Computed values

| Compound | Symmetry | Functional | Result |
|---|---|---|---|
| Cd$_{2}$HgS$_{2}$Te | Imm2 | r2SCAN | volume of the unit cell (12 atoms) 342.0 Å³; volume per atom 28.50 Å³ |
| BaTe4O9 | C2/c | PBE+D3 | volume of the unit cell 1892 Å³; number of formula units Z 8 |
| LaGe$_{2}$ (lanthanum digermanide) | R$\bar{3}$m | optPBE-vdW | volume of the unit cell (hexagonal axes) 233.0 Å³; number of atoms in the cell 9 |
| ZnPt | P213 | PBEsol | volume of the unit cell 114.1 Å³; number of atoms in the cell 8 |
| SnGe | P$\bar{6}$m2 | r2SCAN | volume of the unit cell 230.3 Å³; number of atoms in the cell 8 |
| PdGe$_{2}$O$_{6}$ | P$\bar{3}$1m | HSE06 | volume of the unit cell 85.68 Å³; number of atoms in the cell 9; volume per atom 9.520 Å³ |
| CaTaCu$_{2}$As$_{3}$ | C2 | r2SCAN | volume of the unit cell 602.6 Å³; number of formula units Z 4; volume per atom 21.52 Å³ |
| LaTeBr | P4/nmm | MS1 | volume of the unit cell 187.0 Å³; number of formula units Z 2; volume per atom 31.17 Å³ |